Calculated properties

r2SCAN meta-GGA gives ordered Ba$_{0.5}$Sr$_{0.5}$Ni$_{2}$Sn in P$\bar{6}$m2 a V$_{zz}$(Ba) of -17.5 ×10²¹ V/m², a barium electric field gradient (EFG) asymmetry parameter of 0.00, an absolute value of the nuclear quadrupole coupling constant of barium of 99.7 MHz, a highest-frequency Ba NQR line of 49.8 MHz, a V$_{zz}$(Sr) of -7.82 ×10²¹ V/m² and a strontium electric field gradient (EFG) asymmetry parameter of 0.00.